{"formula": "LuSc3Sn3", "sg": "R3c", "xc": "DFT (r2SCAN)", "magnetization M [μB/atom]": 0.00}
{"formula": "SiCH₆", "sg": "No. 146", "xc": "r²SCAN+D4", "magnetization M [μB/atom]": 0.00}
{"formula": "Li₇Fe₆O₁₃", "sg": "No. 148", "xc": "r²SCAN+U", "remark": "the magnetic order is undecided", "magnetization M [μB/atom]": 0.04}
{"formula": "Ba₄Pd₅Zn₃", "sg": "No. 38", "xc": "DFT (r2SCAN)", "magnetization M [μB/atom]": 0.00}
{"formula": "ZrZnBi", "sg": "P4/nmm", "xc": "DFT (r2SCAN)", "magnetization M [μB/atom]": 0.00}
{"formula": "KTeSe", "sg": "No. 92", "xc": "r²SCAN+rVV10", "magnetization M [μB/atom]": 0.00}
{"formula": "Rb₅Tl₂In₂I₉", "sg": "No. 187", "xc": "DFT (r2SCAN)", "magnetization M [μB/atom]": 0.00}
{"formula": "KSbS₂", "sg": "No. 15", "xc": "DFT-PBE", "magnetization M [μB/atom]": 0.00}